Simulation summary

When LaCrRuO6 (P-1) is calculated with r²SCAN+U, the energy above hull is 31 meV/atom and the density is 5.53 g/cm³. When Ac3NpP2N8 (P-3m1) is calculated with r²SCAN, the energy above hull is 0.0 meV/atom, the cohesive energy is 5.66 eV/atom, the density is 8.82 g/cm³ and the formation energy with spin-orbit coupling is -1.372 eV/atom. When triclinic C3H14AgClN6OS3 (P-1) is calculated with r²SCAN+rVV10, the energy above hull is 40 meV/atom, the cohesive energy is 3.88 eV/atom and the density is 2.06 g/cm³. When triclinic C20H22Br2N2O2 (P-1) is calculated with r²SCAN+rVV10, the energy above hull is 168 meV/atom, the cohesive energy is 4.85 eV/atom and the density is 1.72 g/cm³. We ran r²SCAN on tetragonal RbGe (I41/acd) and found that its energy above hull is 10 meV/atom, its cohesive energy is 2.58 eV/atom and its density is 3.77 g/cm³. Experiment gives RbGe (cubic, P-43n) a density of 3.63 g/cm³. We ran r²SCAN+rVV10 on orthorhombic AsF3 (Pna21) and found that its energy above hull is 0.0 meV/atom, its cohesive energy is 3.73 eV/atom and its density is 3.65 g/cm³. When rhombohedral BaCo2V2O8 (R-3) is calculated with r²SCAN+U, the energy above hull is 8 meV/atom and the density is 4.82 g/cm³. When monoclinic C9H6Cl2N2S (P21/c) is calculated with r²SCAN+rVV10, the energy above hull is 315 meV/atom, the cohesive energy is 4.95 eV/atom and the density is 1.70 g/cm³. When monoclinic SrTi(PO4)2 (C2/c) is calculated with r²SCAN, the energy above hull is 0.0 meV/atom, the cohesive energy is 5.95 eV/atom and the density is 3.47 g/cm³. Measurements on it find a density of 3.492 g/cm³ (single crystal, 298 K, X-ray density, single-crystal X-ray diffraction). When Ga3O3N (P1) is calculated with r²SCAN, the energy above hull is 82 meV/atom, the cohesive energy is 4.71 eV/atom and the density is 4.93 g/cm³. When orthorhombic ZnBeSe2 (Pna21) is calculated with r²SCAN, the energy above hull is 13 meV/atom, the cohesive energy is 3.46 eV/atom and the density is 4.88 g/cm³. We ran r²SCAN on tetragonal K3ReO4 (I-42m) and found that its energy above hull is 8 meV/atom, its cohesive energy is 4.52 eV/atom, its density is 4.13 g/cm³ and its formation energy with spin-orbit coupling is -1.832 eV/atom. When Tl2AuSbBr6 (P1) is calculated with r²SCAN+rVV10, the energy above hull is 50 meV/atom, the cohesive energy is 2.67 eV/atom, the density is 6.10 g/cm³ and the formation energy with spin-orbit coupling is -0.602 eV/atom. We ran r²SCAN+U on monoclinic SrFeSbO5 (C2/c) and found that its energy above hull is 18 meV/atom, its density is 5.22 g/cm³ and its formation energy with spin-orbit coupling is -2.178 eV/atom. When monoclinic Sb2OF8 (P2/c) is calculated with r²SCAN+rVV10, the energy above hull is 60 meV/atom, the cohesive energy is 3.67 eV/atom, the density is 4.54 g/cm³ and the formation energy with spin-orbit coupling is -2.253 eV/atom. When rhombohedral Pa2O4Te (R-3m) is calculated with r²SCAN, the energy above hull is 0.0 meV/atom, the cohesive energy is 7.07 eV/atom, the density is 10.12 g/cm³ and the formation energy with spin-orbit coupling is -3.329 eV/atom. When tetragonal MnFeI4 (P-42c) is calculated with r²SCAN+U+rVV10, the energy above hull is 54 meV/atom, the density is 4.51 g/cm³ and the formation energy with spin-orbit coupling is -0.568 eV/atom. When orthorhombic SrY2Se4 (Cmcm) is calculated with r²SCAN+rVV10, the energy above hull is 13 meV/atom, the cohesive energy is 5.33 eV/atom and the density is 4.99 g/cm³. Measurements on SrY2Se4 (CaFe2O4 type, Pnma) find a density of 5 g/cm³ (X-ray density). When orthorhombic KZnAuSe2 (Cmme) is calculated with r²SCAN+rVV10, the energy above hull is 30 meV/atom, the cohesive energy is 3.15 eV/atom, the density is 5.86 g/cm³ and the formation energy with spin-orbit coupling is -0.775 eV/atom. When K3Sr(CO3)(PO4) (P21/m) is calculated with r²SCAN, the energy above hull is 28 meV/atom, the cohesive energy is 5.13 eV/atom and the density is 2.86 g/cm³. When KCuUTe3 (Cmcm) is calculated with r²SCAN+rVV10, the energy above hull is 0.0 meV/atom, the cohesive energy is 4.03 eV/atom, the density is 6.36 g/cm³ and the formation energy with spin-orbit coupling is -0.933 eV/atom. When monoclinic C10H12Cl2N2 (P21/c) is calculated with r²SCAN+rVV10, the energy above hull is 150 meV/atom, the cohesive energy is 4.74 eV/atom and the density is 1.49 g/cm³. We ran r²SCAN+rVV10 on monoclinic C18H15FO (Pc) and found that its energy above hull is 247 meV/atom, its cohesive energy is 5.13 eV/atom and its density is 1.38 g/cm³. We ran r²SCAN+rVV10 on monoclinic Ba3Sb4Se9 (P21/c) and found that its energy above hull is 1 meV/atom, its cohesive energy is 3.76 eV/atom, its density is 5.46 g/cm³ and its formation energy with spin-orbit coupling is -1.120 eV/atom.